First-principles data

CaLaAu2 in P21/m / r²SCAN / volume of the unit cell 211.5 Å³ / number of atoms in the cell 8 / volume per atom 26.44 Å³
LuPO4 in P4/nbm, no. 125 / r²SCAN / unit cell volume 125.3 Å³ / number of atoms in the cell 12
zinc blende AlP / PET-OMat-S (machine-learned potential) / unit cell volume (Z = 4) 167.1 Å³
AlMo2 in P-3m1, no. 164 / vdW-DF2 / conventional cell volume 49.08 Å³ / number of formula units Z 1 / volume per atom 16.36 Å³
SnBrCl in Amm2 / optB86b-vdW / unit cell volume 490.0 Å³ / number of atoms in the cell 18 / volume per atom 27.22 Å³
NiO in P4/nmm, no. 129 / DFT-LDA / unit cell volume (Z = 2) 37.43 Å³
Sb10Se3 in R-3m / r2SCAN+rVV10 / unit cell volume (hexagonal axes, Z = 3) 1149 Å³ / volume per atom 29.45 Å³
Ni4B3 in P2_1/c, no. 14 / r²SCAN / unit cell volume (28 atoms) 233.2 Å³
rutile ZnF2 / r2SCAN+rVV10 / conventional cell volume 68.40 Å³ / number of atoms in the cell 6
InAl3Ga2N6 in P1 / PET-MAD-S 1.6+D3(BJ) (machine-learned potential) / unit cell volume (12 atoms) 136.8 Å³
Cr2CN in Pmma, no. 51 / OFR2 / unit cell volume (Z = 2) 64.97 Å³ / volume per atom 8.121 Å³
InLu2 in P6_3/mmc, no. 194 / HSE / volume of the unit cell 160.3 Å³ / number of formula units Z 2 / volume per atom 26.72 Å³
calcite-type TiBO3 / r²SCAN / conventional cell volume (hexagonal axes) 282.0 Å³ / number of atoms in the cell 30 / volume per atom 9.400 Å³
Co4Hf3Si4 in Immm, no. 71 / GGA-PBEsol / unit cell volume (Z = 2) 296.6 Å³
BaSiF6 in R-3m, no. 166 / GGA-PBEsol / volume of the conventional unit cell (hexagonal axes) 311.2 Å³ / number of formula units Z 3
Al7Ir in Cmmm, no. 65 / HSE / unit cell volume (16 atoms) 242.2 Å³
AlGaSr6 in I4/mmm, no. 139 / r²SCAN / volume of the unit cell 681.6 Å³ / number of atoms in the cell 16 / volume per atom 42.60 Å³
MgSr4Ba in Amm2, no. 38 / GGA-PBEsol / unit cell volume 564.4 Å³ / number of formula units Z 2
WZnO4 in P2/c, no. 13 / r2SCAN+rVV10 / unit cell volume 130.1 Å³ / number of atoms in the cell 12 / volume per atom 10.84 Å³
monoclinic NiP2 in C2/c, no. 15 / optB86b-vdW / unit cell volume (Z = 4) 175.6 Å³
BiCaLi in Pnma, no. 62 / MACE-MPA-0 (machine-learned potential) / unit cell volume 316.0 Å³ / number of formula units Z 4
RhLi2K in Fm-3m, no. 225 / r2SCANh / conventional cell volume 303.8 Å³ / number of atoms in the cell 16
Mn2PCl in P4mm, no. 99 / DFT-LDA / volume of the unit cell 66.01 Å³ / number of formula units Z 1
Zn3As2 in P-1, no. 2 / r²SCAN / unit cell volume 609.6 Å³ / number of formula units Z 6